formula; space group; theory; unscreened Drude plasma energy [eV]; minimum unscreened plasma energy over polarizations [eV]; lowest plasmon energy [eV]; plasmonic FOM (−Re ε/Im ε) at 633 nm; absorptance averaged over the solar spectrum in the opaque limit [%]; T_lum (film thickness 10 nm) [%]
Sn2Pt2Ba; C2/m, monoclinic; DFT-r2SCAN; 3.98; 3.83; 11.73; 0.35; 45; 38